Computed values

AlNiAtO₆ (space group P4₂nm) by r2SCAN+U → energy offset ΔE to the next same-spin valence band 0.00 eV
Cs2Li3GaO4 (space group Ibam) by r²SCAN → phonon cut-off frequency ν_max 656 1/cm, ω_LO,max at Γ 647 1/cm, ⟨ω_ph⟩ 313 1/cm, Θ_D from the first moment of the phonon DOS 600 K, largest frequency gap in the phonon band structure 0 1/cm, zero-point energy (ZPE) 58.2 meV/atom
Sr2MgAu2 (space group C2/m) by r²SCAN → stiffness matrix element C11 34.4 GPa, stiffness matrix element C12 38.0 GPa, stiffness matrix element C13 27.2 GPa, stiffness matrix element C22 63.4 GPa, stiffness matrix element C23 30.7 GPa, stiffness matrix element C33 63.9 GPa
Sc₂Ge₂Se₅ (space group Cm), (010) surface, thickness t = 10.9 Å by PBEsol → surface energy γ 0.3 J/m^2
Cr₃Sr₂As₂O₂ (space group I4/mmm), (118) surface, terminated by half a layer of Cr, with Sr beneath by r²SCAN → E_vac − E_F 3.2 eV
ScGa3N4 (space group Cm), Mg on Sc's site by HSE06 (remark: further charges may be stable) → 300 K emission peak width (FWHM) for capture of a CBM electron by the 0 charge state 0.49 eV
Nb3Sb2Te5 (space group I-43m) by HSE06 → calculated minimum direct band gap 1.50 eV
Nb2VCo3 (space group P63/mmc), (10-12) surface by r²SCAN → E_vac − E_F 4.1 eV
chalcopyrite SnBeP₂, (101) surface by r²SCAN → surface energy γ 1.0 J/m^2
Zr₇Sr₂O₁₆ (space group R3̄), vacancy on the zirconium sublattice, 18f (0.0, 0.37, 0.89), growth conditions giving the lowest defect formation energy by r2SCAN with HSE06 band edges → defect formation energy at the valence band maximum (q = +4) 3.25 eV, defect formation energy at the valence band maximum (q = +3) 2.98 eV, defect formation energy at the valence band maximum (q = +1) 4.43 eV, defect formation energy at the valence band maximum (q = 0) 5.91 eV, defect formation energy at the valence band maximum (q = -1) 7.67 eV, defect formation energy at the valence band maximum (q = -3) 11.71 eV
GaAg₂BaF₈ (space group P1̄) by HSE06 → magnitude of the largest Ag magnetic moment within atomic spheres 0.33 μ_B, magnitude of the largest F magnetic moment within atomic spheres 0.11 μ_B
SrAs2O6 (space group P-31m) by r2SCANh → calculated minimum direct band gap 5.77 eV, density 4.99 g/cm^3, energy above the lowest-energy combination of other phases -88 meV/atom
YSc2AlS6 (space group R3), at 300 K by r²SCAN → cubic anharmonic force as a percentage of the harmonic force at classical thermal displacements 18, four-phonon share of heat-carrying phonon scattering in per cent 4, percentage contribution of tunneling to thermal conductivity 9
Zn₃Ti, thin (0001)-oriented layer, ca. 8 Å thick, outermost zinc exchanged for platinum by HISS → density of states within about 0.2 eV of the Fermi energy 0.432 states/eV per atom
PdZr₄C₂ (space group Cmcm) by r²SCAN → closest Zr–C contact distance 2.30 Å, closest Zr–Pd contact distance 2.65 Å
RuSiO₅ (space group P2) by r2SCAN+U → max. atomic moment 1.32 μ_B, magnetic polarization J 0.00 T, E(lowest non-FM order) − E(FM) -251 meV per magnetic atom